DFT results

Compound & Functional & Work of interfacial separation [J/m²] & Shortest nearest-neighbour distance across the interface [angstrom] & Interfacial dipole [eV] \\
\hline
tetragonal Mg2NF(001) on top of rhombohedral Ba3As2O8(0001) & r²SCAN+rVV10 & 0.58 & 2.12 & 1.71 \\